Computed values

r²SCAN run on ordered Ba0.5Ca0.5P2O6 (P21/c) finished: mean phonon frequency (Ba) = 95 cm-1, mean phonon frequency (Ca) = 231 cm-1, mean phonon frequency (P) = 639 cm-1, mean phonon frequency (O) = 519 cm-1